Co$_2$HfSiGe [I4mm], 3/3 superlattice
functional: BEEF-vdW
density of states within about 0.4 eV of the Fermi level: 0.641 states/eV per atom

TlAuS [Pmma]
functional: r²SCAN+rVV10
mean Bader charge (Tl): 0.59 e
mean Bader charge (Au): 0.00 e
mean Bader charge (S): -0.59 e

Y$_2$MnSbO$_7$ [Imma]
functional: r²SCAN+U
site moments (Mn): 3.42 μB

sodium uranium oxide Na$_8$UO$_6$ [R$\bar{3}$], for T = 300 K
functional: r²SCAN+rVV10
lattice thermal conductivity: 4.2 W/(m K)
isotopically pure lattice thermal conductivity: 4.2 W/(m K)
lattice thermal conductivity in 100 nm grains: 2.8 W/(m K)
lattice thermal diffusivity: 2.0 mm²/s
isochoric heat capacity: 2.12 MJ/(m³ K)
heat capacity weighted anharmonic linewidth percent of frequency: 2.7

intermetallic Y$_2$Mg$_3$Cu [R$\bar{3}$m]
functional: DFT (r2SCAN)
absorption of a small sphere in water (400 to 700 nm): 27 μm²/μm³
absorption of a small sphere in water (700 to 1350 nm): 4.4 μm²/μm³

I-42d CuInTe2(110) on I-42d CdSnAs2(110)
functional: r²SCAN+rVV10
remark: not checked against measurements
valence offset (film less substrate): 0.38 eV
conduction offset (film less substrate): 0.67 eV

copper(II) orthovanadate [P2$_1$/c], (1 1 1) surface, O (out of 3 O) termination above Cu, O, 2 O (out of 3 O) and V
functional: DFT (r2SCAN)
surface energy: 0.68 J/m²

ReF7 [P-1]
functional: hybrid DFT (HSE06)
computed band gap: 4.36 eV

scandium hafnium antimonide Sc$_3$Hf$_2$Sb$_3$ [P6$_3$/mcm]
functional: DFT (r2SCAN)
states at the Fermi level per eV per atom of its element (Sc 3d): 0.54
states at the Fermi level per eV per atom of its element (Hf 5d): 0.84
states at the Fermi level per eV per atom of its element (Sb 5s): 0.010
states at the Fermi level per eV per atom of its element (Sb 5p): 0.081

Zr$_6$Si$_2$Al [P$\bar{6}$2m], at the lattice parameters of Zr$_6$Ga$_2$Al
functional: DFT (PBEsol)
resistivity at 300 K: 98.3 μΩ cm

Sr2Tc2Ge2N [C2/m]
functional: DFT (r2SCAN)
electrons per atom (filled shells, Tc 4d): 6.1
band centre from the Fermi level (filled shells, Tc 4d): -2.43 eV
electrons per atom (filled shells, Ge 4s): 1.6
band centre from the Fermi level (filled shells, Ge 4s): -8.72 eV
electrons per atom (filled shells, Ge 4p): 3.3
band centre from the Fermi level (filled shells, Ge 4p): -2.60 eV

Al5InAs6 [P31m]
functional: HISS
hole mass (harmonic mean over directions): 0.298 m_e
energy of mixing from InAs and AlAs in the P63mc structure: 2.676 meV/atom

intermetallic Ti$_2$Pd$_3$Al [Cmmm]
functional: DFT (r2SCAN)
field gradient Vzz (Ti): -1.80 ×10²¹ V/m²
field gradient's asymmetry (Ti): 0.13
quadrupole coupling size (Ti): 10.7 MHz
highest NQR line (Ti): 2.29 MHz
field gradient Vzz (Al): -0.77 ×10²¹ V/m²
field gradient's asymmetry (Al): 0.24

V2WMo2 [C2/m]
functional: DFT (r2SCAN)
remark: metallic, and in good metals electrons carry most of the heat
bulk over shear modulus: 2.64
longitudinal sound speed: 5.92 km/s
transverse sound speed: 2.97 km/s
mean sound speed: 3.33 km/s
Debye temperature: 405 K
minimum lattice thermal conductivity: 1.1 W/(m K)

aluminum zirconium carbide Al$_4$Zr$_2$C$_5$ [R$\bar{3}$m], $\mathrm{Ru_{Zr}}$, substituted fraction x = 1/8
functional: DFT (PBEsol)
density of states within about 0.4 eV of the Fermi level: 0.221 states/eV per atom

intermetallic Hf$_2$NbRu$_3$ [P4/mmm]
functional: DFT (r2SCAN)
states at Fermi level with spin-orbit coupling: 0.57 per eV per atom
cohesive energy with spin-orbit coupling: 6.77 eV/atom